When LiCd2Ge (lithium cadmium germanide) [#225] is calculated with DFT (r2SCAN), the cell volume is 315.4 Å³ and the number of atoms in the cell is 16.

When HfTi3Rh4Si4 (hafnium titanium rhodium silicide) [#6] is calculated with PET-OMat-S (machine-learned potential), the cell volume V is 178.8 Å³, the number of formula units Z is 1 and the volume per atom is 14.90 Å³.

We ran r²SCANh on AlSbTe [#26] and found that its cell volume V is 421.9 Å³ and its number of formula units Z is 4.

When In3SeS [#10] is calculated with DFT (LDA), the unit cell volume (10 atoms) is 241.6 Å³.